Calculations on holes trapped by the film itself in amorphous Ti33.33O66.67 with HSE06 (remark: this method failed its lab check; a learned potential made the glass) yield a standard deviation over sites of the transition level above valence band (+2/+1) of 0.16 eV, a standard deviation over sites of the transition level above valence band (+1/0) of 0.08 eV and a standard deviation over sites of the transition level above valence band (+2/0) of 0.09 eV.